DFT-LDA predicts that C3S8 [P-1] has a unit-cell volume (Z = 2) of 402.6 Å³ and a volume per atom of 18.30 Å³. revPBE gives AuSe [C2/m] (remark: it relaxed far from the starting structure) a unit-cell volume (8 atoms) of 371.7 Å³. GGA-PBE gives YScP₂O₈ [I4̄m2] a unit-cell volume of 276.2 Å³, a number of atoms in the cell of 24 and a volume per atom of 11.51 Å³. GGA-PBEsol gives LiScIrGe [F4̄3m] a unit-cell volume of 236.5 Å³, a number of atoms in the cell of 16 and a volume per atom of 14.78 Å³. GGA-PBEsol gives BaMg₂P₂O₈ [R3̄] a unit-cell volume (hexagonal axes) of 467.4 Å³ and a number of formula units Z of 3. r²SCAN predicts that CaV₂P₂ [I4/mmm] has a unit-cell volume of 169.8 Å³, a number of formula units Z of 2 and a volume per atom of 16.98 Å³. r²SCAN gives YSb3Se6 [Pmn21] a unit-cell volume of 558.2 Å³ and a number of formula units Z of 2. rVV10 predicts that HfNbSeTe3 [Pm] has a unit-cell volume of 168.9 Å³ and a number of atoms in the cell of 6. PBE+rVV10L predicts that 1T-PtSe2 [P-3m1] has a unit-cell volume of 62.29 Å³ and a number of formula units Z of 1. PET-OMat-S (machine-learned potential) gives orthorhombic ZnSb a unit-cell volume (16 atoms) of 403.9 Å³. r²SCAN gives In2Ga3SbAs4 [R3m] a unit-cell volume (hexagonal axes) of 788.7 Å³, a number of formula units Z of 3 and a volume per atom of 26.29 Å³. GGA-PBEsol predicts that AlInN₂ [R3̄m] has a unit-cell volume (hexagonal axes) of 125.1 Å³ and a number of atoms in the cell of 12. SCAN gives CsMg₂Cd₂As₃ [P4mm] a unit-cell volume (Z = 1) of 218.2 Å³ and a volume per atom of 27.27 Å³. r2SCANh predicts that BeZnP₄ [P4₁] has a unit-cell volume of 431.0 Å³, a number of formula units Z of 4 and a volume per atom of 17.96 Å³. DFT-LDA predicts that InGa4Sb5 [R3m] has a unit-cell volume (hexagonal axes) of 869.4 Å³ and a number of formula units Z of 3. PET-MAD-S 1.6 (machine-learned potential) gives PdAuSn₆Sb₂ [C2] a unit-cell volume (Z = 2) of 505.1 Å³ and a volume per atom of 25.26 Å³. PBE+U predicts that Ag₂NiMo₂O₈ [P1̄] has a unit-cell volume of 185.9 Å³, a number of formula units Z of 1 and a volume per atom of 14.30 Å³. r²SCAN gives LiAuF₆ [R3̄] a unit-cell volume (hexagonal axes) of 290.9 Å³ and a number of atoms in the cell of 24. PET-OMAD-S (machine-learned potential) predicts that Ba₂NCl [R3̄m] has a unit-cell volume (hexagonal axes, 12 atoms) of 324.0 Å³ and a volume per atom of 27.00 Å³. r²SCAN gives Os₂TaGa [Fm3̄m] a unit-cell volume (16 atoms) of 238.2 Å³. r²SCAN gives CoPd₁₅Se₃₂ [P1̄] a unit-cell volume (Z = 1) of 1001 Å³ and a volume per atom of 20.85 Å³. r²SCAN gives PdBiSe [P213] a unit-cell volume of 274.3 Å³ and a number of formula units Z of 4. r²SCAN predicts that L10 FeNi has a unit-cell volume (2 atoms) of 22.32 Å³. r2SCAN+U predicts that NaCrTiO₄ [P2₁/m] has a unit-cell volume (Z = 2) of 168.7 Å³.